DFT results

At the LDA level, Zn2Ge2P3Sb (C2) shows a cell volume of 335.2 Å³ and a number of atoms in the cell of 16.
At the PBEsol level, ZnAl2O4 (zinc aluminate) (I4/mmm) shows a cell volume of 146.1 Å³, a number of formula units Z of 2 and a volume per atom of 10.44 Å³.
At the rev-vdW-DF2 level, C15 LaRu2 shows a cell volume of 449.8 Å³ and a number of atoms in the cell of 24.
At the r²SCAN+rVV10 level, Ta2SiO7 (C2/c) shows a cell volume of 477.2 Å³ and a number of formula units Z of 4.
At the r²SCAN+rVV10 level, SrPbO3 (strontium plumbate) (Pm-3m) shows a cell volume of 74.96 Å³, a number of formula units Z of 1 and a volume per atom of 14.99 Å³.
According to r²SCAN, Ni4CdAs2 (P42/mnm) has a cell volume (Z = 2) of 192.8 Å³ and a volume per atom of 13.77 Å³.
According to PET-OMat-S (machine-learned potential), NiCuAl2 (R3m) has a cell volume (hexagonal axes, 12 atoms) of 156.4 Å³.
According to MACE-MPA-0 (machine-learned potential), MgInAlO4 (Imma) has a cell volume of 321.6 Å³ and a number of formula units Z of 4.
At the PBEsol level, KNaCdS2 (P2/c) shows a cell volume (Z = 2) of 324.8 Å³.
According to PBE+D3(BJ), W2S3Se (P3m1) has a cell volume of 107.9 Å³ and a number of formula units Z of 1.
At the rigid-ion Morse (force field) level, NiSnO3 (nickel stannate) (R-3) shows a cell volume (hexagonal axes, Z = 6) of 337.6 Å³.
At the r²SCAN level, InTaO4 (indium tantalate) (Cmmm) shows a cell volume (12 atoms) of 148.3 Å³ and a volume per atom of 12.35 Å³.